When RbAgPu₂Cl₈ (P2/m) is calculated with r²SCAN+rVV10 shifted to the HSE06 gap, the E_onset (direct absorption, α = 1/μm) is 3.89 eV, the theoretical offset of the absorption onset above the band gap is 0.47 eV, the direct-transition absorption coefficient α(589 nm) is 0.00 per μm and the limiting efficiency of a 0.5-micrometre-thick solar cell based on the direct absorption spectrum is 0.3 %. We ran r²SCAN on YCoZn₄ (R3m) and found that its compression modulus is 93 GPa. We ran r²SCAN on ZnTi₃V₂N₆ (Pc) and found that its max. atomic moment is 1.38 Bohr magnetons, its volume magnetization μ0M is 0.00 T and its FM stabilisation energy against the most favourable competing order is -201 meV per magnetic atom. When GaTiTaO6 (P42nm) is calculated with r²SCAN, the ΔHf is -2.88 eV/atom. We ran r²SCAN on Hf₅Pt₃ (P4/mmm) and found that its cell volume per atom is 19.0 Å³ per atom. We ran r²SCAN + spin-orbit coupling on half-Heusler MgAgSb (remark: The undoped crystal's own electrons and holes change the coefficient by 10 μV/K or more up to 10²¹ per cm³ at 300 K, up to 10²¹ at 600 K and up to 10²¹ at 900 K, and the second set's often at heavier doping and lower temperature too. Those values hang on the overlap, and on giving electrons and holes the same relaxation time. r2SCAN can close a real gap. HSE06 gives these bands no gap) and found that its σ/τ at zero doping and T = 300 K is 110 ×10¹⁸ per Ω m s, its σ/τ at zero doping and T = 600 K is 110 ×10¹⁸ per Ω m s and its σ/τ at zero doping and T = 900 K is 110 ×10¹⁸ per Ω m s. We ran r²SCAN on Ba2SmOsO6 (Fm-3m) and found that its mass per unit volume is 7.77 g/cm³. We ran r²SCAN on BaPtIn₂Sn (I4mm) and found that its DOS at EF is 0.42 per eV per atom. When the InN(112̄0)/ZnAl₂Te₄(100) interface is calculated with r²SCAN+rVV10, the ideal work of separation is 0.327 J m⁻², the minimum atom–atom distance between film and substrate is 3.05 Å and the interface dipole Δ is 0.674 eV. When Cd4Te3Se (P-43m) is calculated with r²SCAN, the single-axis r.m.s. amplitude of vibration of Se at 0 K is 4.6 pm, the single-axis r.m.s. amplitude of vibration of Se at 300 K is 12.3 pm, the single-axis r.m.s. amplitude of vibration of Cd at 0 K is 4.7 pm, the single-axis r.m.s. amplitude of vibration of Cd at 300 K is 14.4 pm, the single-axis r.m.s. amplitude of vibration of Te at 0 K is 4.2 pm and the single-axis r.m.s. amplitude of vibration of Te at 300 K is 12.5 pm. We ran r²SCAN on SrScAsH₂ (Cmcm) and found that its square root of the a-axis mean-square displacement of Sr at 298 K is 0.083 Å, its root mean square displacement (RMSD) of Sr along the crystallographic b axis at 298 K is 0.085 Å, its rms displacement of Sr along c at 298 K is 0.097 Å, its square root of the a-axis mean-square displacement of Sc at 298 K is 0.080 Å, its root mean square displacement (RMSD) of Sc along the crystallographic b axis at 298 K is 0.078 Å and its rms displacement of Sc along c at 298 K is 0.077 Å. We ran r²SCAN + spin-orbit coupling on Hf₄FeRu₃ (Pmmm) and found that its m_orb(Fe) for M ∥ b is 0.006 Bohr magnetons and its orbital moment per Fe atom (M ∥ c) is 0.010 Bohr magnetons. We ran r²SCAN on AgIn2Al (R3m) and found that its ΔHf is 0.07 eV/atom. When BaSn2O3 (Cmcm) is calculated with r²SCAN, the theoretical energy gap is 0.99 eV. We ran r²SCAN+rVV10 on CdTeMoO₆ (P4̄2₁m) (+1% uniaxial strain parallel to [110]) and found that its strain-induced change in total energy is 0.516 meV atom⁻¹ and its uniaxial stress σ (positive in tension) is 1.192 GPa. We ran r²SCAN with HSE06 band edges on a barium substitutional on rubidium in RbSmMo₂O₈ (Pbcn) (under the most favorable growth conditions for the defect) (remark: further charges may be stable) and found that its midgap formation energy is -0.96 eV. We ran r²SCAN+rVV10 on C22H28I2N4O2PtS2 (P-1) and found that its effective mass of electrons at an angle of 8° to [11̄0] is 3.4 mₑ, its effective mass of electrons at an angle of 14° to [110] is 13 mₑ and its electron effective mass in a direction tilted 5 degrees from the perpendicular to the ab plane is 28 mₑ. When Cs₄H₂S (I4̄2d) is calculated with r²SCAN+rVV10 shifted to the HSE06 gap, the RI at 589 nm (polarization ⊥ c) is 1.92 and the real part of the refractive index for E ∥ c at 589 nm is 1.87. We ran Meep, on r²SCAN with the gap of HSE06 on KInGaAlS₄ (C2/c) (gap: HSE06, wavelength: 193, period: 100, width: 30, height: 150) and found that its WGP ER (λ = 193 nm) is 34.5 dB and its wire-grid transmission for the passed polarisation at 193 nm is 26 %. When chalcopyrite CdSiAs₂ (I4̄2d) (temperature: 300, grain: 20, mass of: Cd, mass: 24.3) is calculated with Boltzmann equation in r²SCAN+rVV10, with Cd's mass set to 24.3, the Tr(κph)/3 at T = 300 K from the phonon Boltzmann equation at the r2SCAN level, with one atomic species assigned a different mass is 15.47 W m⁻¹ K⁻¹, the lattice thermal conductivity along the most conductive direction at 300 K (BTE, r2SCAN, atomic mass of one element changed) is 16.31 W m⁻¹ K⁻¹, the κ_lat along the lowest-conductivity axis (T = 300 K, BTE, r²SCAN, mass of one atomic species changed) is 13.81 W m⁻¹ K⁻¹, the ratio of maximum to minimum directional lattice thermal conductivity at 300 K from the Boltzmann transport equation with r2SCAN and an altered atomic mass for one element is 1.18, the r2SCAN BTE isotope-pure κph at T = 300 K, averaged over directions, with one element assigned a different mass is 15.56 W m⁻¹ K⁻¹ and the mean relative phonon linewidth at 300 K (BTE, r2SCAN, one element's mass changed) is 0.70 %. When BaSnS₃ (Cmcm) is calculated with r²SCAN, the conduction-band effective mass is 0.19 mₑ. When LaCu₂AlSi (P4/nmm) is calculated with r²SCAN, the real part of the dielectric function at 633 nm is 1.9 and the ε2 at 633 nm is 15. We ran r²SCAN on the (211) facet of ordered AlSb₀.₅As₀.₅ (I4̄2d) and found that its surface energy per unit area is 0.82 J m⁻². When Ca₃BN₃ (P4/mmm) is calculated with HSE06 + spin-orbit coupling, the S_undoped(900 K) with DOS scattering is -684 μV K⁻¹.